Simulation summary

monoclinic MgCd2O3 (space group #8) by DFT-LDA => unit-cell volume (24 atoms) 341.7 Å³
tetragonal YSc3In3N7 (space group #107) by PET-OMat-S (machine-learned potential) => volume of the unit cell (28 atoms) 355.2 Å³
K4ZnAs2 (space group R-3m) by MACE-MPA-0 (machine-learned potential) => conventional cell volume (hexagonal axes) 782.4 Å³, number of formula units Z 3, volume per atom 37.26 Å³
EuOs4Sb12 (space group Im-3) by r²SCAN+D4 => cell volume 815.0 Å³, number of atoms in the cell 34
hexagonal NbTiSi (space group #189) by PET-OMat-S (machine-learned potential) => conventional cell volume 144.0 Å³, number of atoms in the cell 9
cubic Ta3WC4 (space group #221) by r2SCAN meta-GGA => unit-cell volume 87.65 Å³, number of formula units Z 1
orthorhombic BiCl4 (space group #65) by DFT-LDA (remark: doubtful: it relaxed to a cell whose proportions differ from the given one's by over 8%) => unit-cell volume 262.3 Å³, number of atoms in the cell 10
orthorhombic Nb2SeC (space group #44) by GGA-PBEsol => cell volume V 113.7 Å³, number of atoms in the cell 8, volume per atom 14.21 Å³
KNa2AuO (space group P4/mmm) by GGA-PBEsol => unit cell volume 110.0 Å³, number of formula units Z 1
hexagonal Na3TaNb2O6 (space group #194) by r2SCAN meta-GGA => volume of the unit cell 260.9 Å³, number of formula units Z 2
monoclinic Cu2CdSnTeSe3 (space group #8) by r²SCAN+rVV10 => cell volume 408.0 Å³, number of atoms in the cell 16
Sr2AlRhO6 (space group Cm) by r2SCAN meta-GGA => volume of the unit cell 708.0 Å³, number of atoms in the cell 60
monoclinic Li3CuC6 (space group #12) by GGA-PBE => unit cell volume (40 atoms) 397.6 Å³
monoclinic AuRuNiSi3 (space group #6) by MACE-MPA-0 (machine-learned potential) => volume of the conventional unit cell (Z = 2) 165.6 Å³
orthorhombic Ni5Al2O8 (space group #71) by r²SCAN+U => conventional cell volume (30 atoms) 278.7 Å³
tetragonal Zr7Au (space group #123) by r2SCAN meta-GGA => unit cell volume 175.2 Å³, number of formula units Z 1
Laves phase CsBi2 by r²SCAN+rVV10 => unit-cell volume (24 atoms) 909.4 Å³, volume per atom 37.89 Å³
TbCl2F (space group C2/c) by r2SCAN meta-GGA => volume of the unit cell (16 atoms) 331.5 Å³, volume per atom 20.72 Å³
orthorhombic TaCr2InB4 (space group #47) by r²SCAN+rVV10 => volume of the conventional unit cell 80.97 Å³, number of atoms in the cell 8, volume per atom 10.12 Å³
hexagonal AlB2 (space group #191) by GGA-PBEsol => volume of the conventional unit cell 25.46 Å³, number of atoms in the cell 3
SnSiGe2 (space group R3m) by GGA-PBEsol => volume of the unit cell (hexagonal axes) 594.4 Å³, number of formula units Z 6
orthoferrite YFeO3 by r²SCAN+U => unit cell volume (Z = 4) 225.8 Å³
rhombohedral Cd2CrAl3O8 (space group #166) by r2SCAN meta-GGA => unit cell volume (hexagonal axes) 451.0 Å³, number of formula units Z 3
cubic Ce3GaO (space group #221) by GGA-PBEsol => unit-cell volume 106.0 Å³, number of atoms in the cell 5
Co2GeSi (space group P21) by GGA-PBE => volume of the conventional unit cell 93.22 Å³, number of atoms in the cell 8
trigonal Li2Zn3 (space group #164) by r²SCAN+SOC => conventional cell volume 78.54 Å³, number of atoms in the cell 5, volume per atom 15.71 Å³
monoclinic MgSiP2 (space group #8) by HSE06 hybrid DFT => volume of the unit cell (16 atoms) 334.2 Å³
monoclinic In4P2AsSb (space group #5) by GFN1-xTB (tight binding) => cell volume V 915.2 Å³, number of formula units Z 4
monoclinic K3BAs2 (space group #15) by r²SCAN+rVV10 => unit cell volume (24 atoms) 727.2 Å³
trigonal ZrNb3CN3 (space group #156) by PET-OMat-S (machine-learned potential) => unit cell volume 90.34 Å³, number of formula units Z 1
trigonal SnPtS4 (space group #164) by MACE-MPA-0+D3(BJ) (machine-learned potential) => volume of the unit cell (6 atoms) 124.1 Å³
monoclinic Sr2GaGeP (space group #11) by r2SCAN meta-GGA => cell volume V 284.9 Å³, number of atoms in the cell 10